CuGa4Al in I4/mcm, No. 140 was studied in r2SCAN meta-GGA, where its Fermi-level density of states equals 0.30 per eV per atom.

Within r2SCAN meta-GGA, SrCaCdF6 in P-31c, No. 163 is found to have a CBM effective mass of 0.61 m_0.

Within r2SCAN meta-GGA, YAu4In in P4/mmm is found to have a Fermi-level density of states of 0.37 per eV per atom.

GdNi2O4 in Fd-3m, No. 227 was studied in r²SCAN+U, where its imaginary part of the dielectric constant due to interband transitions at 3 eV equals 0.40 and its imaginary part of the dielectric constant due to interband transitions at 5 eV equals 3.5.

ScHf6N in C2/c, No. 15 was studied in r2SCAN meta-GGA, where its density of states at the Fermi energy including spin-orbit interaction equals 0.69 per eV per atom and its E_coh with spin-orbit coupling equals 6.13 eV atom⁻¹.

Within DFT (PBEsol), CoPd2Zn3 in P4/mmm, No. 123 is found to have a B_0 of 176 GPa.

Ag2HgSnTe2S2 in C2, No. 5 was studied in r²SCAN+rVV10, where its elastic stiffness constant C44 equals 19.2 GPa, its elastic stiffness constant C55 equals 11.8 GPa, its elastic stiffness constant C66 equals 19.9 GPa, its elastic stiffness constant C15 equals -4.2 GPa, its elastic stiffness constant C25 equals 1.1 GPa and its elastic stiffness constant C35 equals 5.6 GPa.

Ra3In2(PO4)4 in P21/c, No. 14 was studied in HSE06 hybrid DFT, where its magnetic moment per atom equals 0.00 μB/atom.

CaPtInSn in Cmc21, No. 36 was studied in r2SCAN meta-GGA, where its density of states at the Fermi energy including spin-orbit interaction equals 0.30 per eV per atom.

Zr2V3Ni in P63/mmc, No. 194 was studied in r2SCAN meta-GGA, where its heat of formation equals -0.12 eV atom⁻¹.

C12H24Cl2CuMn2N4O8 in P-1, No. 2 was studied in r²SCAN + SOC, where its Cu orbital magnetic moment (spin quantization axis along [0.28 1 −0.35]) equals 0.020 μB and its Cu orbital magnetic moment (spin quantization axis along [1 0.01 −0.01]) equals 0.047 μB.

BaB4Se7 in Pmn21 (at 600 K) was studied in r2SCAN meta-GGA, where its percentage ratio of third-order to harmonic forces under classical thermal sampling equals 21, its four-phonon scattering as a percentage of all scattering of heat-carrying phonons equals 12 and its coherences' conductivity κ_C as a percentage of total lattice thermal conductivity equals 14.

Within r2SCAN meta-GGA, La3Pd4Zn2 in C2/m, No. 12 is found to have a shear modulus μ of 15.0 GPa, an E-modulus of 42.3 GPa, a transverse contraction ratio of 0.41, a mass per unit volume of 8.10 g/cm^3, a bulk modulus of elasticity of 69.8 GPa and a universal anisotropy index (5G_V/G_R + K_V/K_R − 6) of 0.95.

Sr2YRuO6 in P4/mmm, No. 123 was studied in SevenNet-0 (machine-learned potential), where its elastic stiffness constant C11 equals 225.6 GPa, its elastic stiffness constant C12 equals 58.95 GPa, its elastic stiffness constant C13 equals 60.90 GPa, its elastic stiffness constant C33 equals 251.2 GPa and its elastic stiffness constant C44 equals -126.4 GPa.

Within r2SCAN meta-GGA, SrCa2Cu9 in R-3m, No. 166 is found to have a theoretical VBM–CBM gap of 0.00 eV.

Hf2Pt2InBi in I-42d, No. 122 (for T = 600 K) was studied in r2SCAN meta-GGA, where its lattice thermal conductivity κ_L in the a direction equals 4.3 W m-1 K-1, its lattice thermal conductivity along [010] equals 4.3 W m-1 K-1 and its lattice thermal conductivity along the c axis equals 4.0 W m-1 K-1.